Sc(IO3)(SeO4) (P3) by r2SCAN meta-GGA → unit cell volume 163.9 Å³, number of formula units Z 1
Ti3TaC (Pm-3m) by DFT (PBEsol) → unit cell volume 73.01 Å³, number of formula units Z 1
Ca2ZrPdO6 (Fm-3m) by DFT-LDA → unit cell volume 485.9 Å³, number of formula units Z 4, volume per atom 12.15 Å³
MgTl2Se4 (P-42m) by DFT-LDA → unit cell volume 191.3 Å³, number of atoms in the cell 7
Au6Ag5Sn (C2/m) by DFT (PBEsol) → cell volume 414.7 Å³, number of atoms in the cell 24
ordered CdSe0.75S0.25 (P-43m) by DFT (PBE) → unit cell volume (8 atoms) 233.9 Å³
HgZnTe2 (P3m1) by vdW-DF-cx → conventional cell volume (12 atoms) 393.5 Å³, volume per atom 32.79 Å³
Na4Al3Cr(P2O7)4 (P1) by r²SCAN+U → unit cell volume 485.3 Å³, number of formula units Z 1